r2SCAN meta-GGA run on Cs2LiAgF6 (P-3m1) finished: ρ = 4.60 g/cm3, decomposition energy ΔE_d (compound minus competing phases) = 19 meV per atom, E_coh per atom = 3.47 eV per atom
HSE06@PBE run on Sr₄H₄Br₃Cl (I4mm, no. 107) finished: calculated electronic band gap = 4.89 eV
DFT (PBE) run on Pt₂La₅Ge (I4/mcm, no. 140), NM calculation finished: V/N = 28.4 Å³ per atom
r2SCAN+rVV10 run on SnIn₂ZnSb₄ (I4̄2m, no. 121) finished: net spin moment = 0.00 μB/atom